Calculated properties

When PbSnSeTe in Pmm2 is calculated with r2SCAN, the maximum first-shell Pb–neighbour separation r_max is 3.279 Å.